DFT results

DFT-r2SCAN run on LaAg2Sn2 (C2/m) finished: average volume of lanthanum atoms by Bader partitioning = 24.4 Å³, average volume of silver atoms by Bader partitioning = 21.7 Å³, average volume of tin atoms by Bader partitioning = 27.5 Å³
derived from HSE06, and from the Bethe-Salpeter equation (on r²SCAN's bands, from G0W0's gap), with any spin-orbit correction run on rock salt strontia finished: first bright exciton energy with spin-orbit correction = 5.18 eV
GW (G0W0 from PBE) run on ordered Sc0.75In0.25N (No. 139) finished: computed bandgap energy = 1.7 eV
r²SCAN+rVV10 with HSE06 band edges run on KBr (110) [Fm-3m]/BaSiN2 (010) [Cmce] interface, coincidence cell 2 finished: valence band offset of KBr with respect to BaSiN2 = -3.50 eV, conduction band offset of KBr with respect to BaSiN2 = -2.12 eV
DFT-PBEsol run on FePtMn2Ni4 (Amm2) finished: net magnetic moment μ = 1.5 Bohr magnetons per atom
r²SCAN+D3(BJ) run on MoSSe (No. 51), atomically thin sheet, 2L finished: cleavage energy E_cl = 0.5 J m⁻²
DFT-r2SCAN run on barium neodymium zinc oxide (BaNd2ZnO5) (No. 140) finished: bulk modulus = 129 GPa
HSE06 with spin–orbit coupling run on Ca2(Se2O5)(SeO3) (No. 2), electron carriers finished: thermoelectric power (TEP) at 600 K with doping of 1e+18 per cubic centimetre = -713 μV K⁻¹, thermoelectric power (TEP) at 600 K with doping of 1e+19 per cubic centimetre = -514 μV K⁻¹, thermoelectric power (TEP) at 600 K with doping of 1e+20 per cubic centimetre = -316 μV K⁻¹, thermoelectric power (TEP) at 600 K with doping of 1e+21 per cubic centimetre = -116 μV K⁻¹
PET-OMat-S (machine-learned potential) run on niobium vanadium boride (NbVB2) (No. 11), P21/m chemical order, 40% hetero-pairs finished: relative energy vs. Amm2 ordering = 0.835 meV per atom
r²SCAN+rVV10 with HSE06 band edges run on Te2SO7 (Pmn21), Sb on Te's site, in the growth that favours it most finished: defect formation energy of the +1 charge state for E_F at the valence band edge = -1.05 eV, defect formation energy of the -1 charge state for E_F at the valence band edge = 2.44 eV
r²SCAN with spin–orbit coupling run on C5H6F6O2 (No. 1) finished: valence-band spin splitting = 0.00 meV, spin-orbit-induced spin splitting in the conduction band = 0.00 meV
DFT-PBEsol run on Rb2KAg3Bi2 intermetallic (No. 166) (remark: doubtful) finished: average electron effective mass = 0.27 mₑ
DFT-r2SCAN run on L10 VRh (001) surface, outermost layer half a layer of Rh, subsurface V finished: direction-averaged surface stress (tensile positive) = 2.3 N/m
r²SCAN+rVV10 run on U(P2S6)2 (I41/a), (110) surface, ending in half a plane of S over half a plane of S, S, P, P, S, S, S, U, S, S, S, P, P, S and 2 S finished: direction-averaged surface stress (tensile positive) = 0.2 N/m
DFT-r2SCAN run on LaFe2Al8 intermetallic (No. 55) (remark: metallic, and in good metals electrons carry most of the heat) finished: bulk-to-shear modulus ratio = 1.26, longitudinal wave velocity = 6.84 km/s, S-wave velocity V_S = 4.24 km/s, average elastic wave velocity v_m = 4.68 km/s, Θ_D = 546 K, glass limit of κ_lat = 1.3 W m⁻¹ K⁻¹
DFT-r2SCAN run on lanthanum uranium plutonium nitride (La2UPuN6) (No. 14) finished: N_V (300 K) = 1.9e+20 cm⁻³, valence-band separation E_v1 − E_v2 within the VBM spin channel = 0.00 eV, separation of the valence-band edges of the two spin channels = 0.19 eV
DFT-r2SCAN run on interface between a-Ta0.9Hf0.1O2.45 and Ge (remark: a learned potential made the glass; this method failed its lab check) finished: volumetric mass density of the gate dielectric = 7.038 g/cm^3, ion-clamped dielectric constant of the insulator = 3.941
DFT-r2SCAN run on barium iridium oxide (Ba2IrO4) (No. 139), neutral Ba vacancy defect, barium chemical potential at its upper limit finished: formation energy of the unrelaxed defect = 6.93 eV, variation of the total magnetic moment = 2.7 μ_B
DFT-r2SCAN run on Hg2CdF6 (Cmce), (131) surface finished: specific surface energy = 0.4 J m⁻²
r²SCAN+rVV10 run on barium indium antimonide (Ba5In4Sb6) (No. 59) finished: energy spacing of the two uppermost valence bands = 0.34 eV
DFT-r2SCAN run on Ta3O6N (No. 8) finished: Ta 5d orbital occupancy per atom = 2.3, occupied Ta 5d band centre relative to the VBM = -4.12 eV, O 2p orbital occupancy per atom = 4.9, occupied O 2p band centre relative to the VBM = -3.12 eV, N 2p orbital occupancy per atom = 4.2, occupied N 2p band centre relative to the VBM = -1.94 eV
DFT-HSE06 run on KSbO2 (C2/c) finished: computed bandgap energy = 2.8 eV
DFT-r2SCAN run on Ba3RhCu intermetallic (No. 11) finished: modulus of rigidity (G) = 8.9 GPa, modulus of elasticity = 22.7 GPa, transverse contraction ratio = 0.28, calculated density = 5.20 g/cm^3, bulk modulus = 16.2 GPa, elastic anisotropy (universal index) = 1.7
r²SCAN+rVV10 run on Ti2AsSe6 (No. 12) finished: occupied Se 4p band centre relative to E_F = -2.56 eV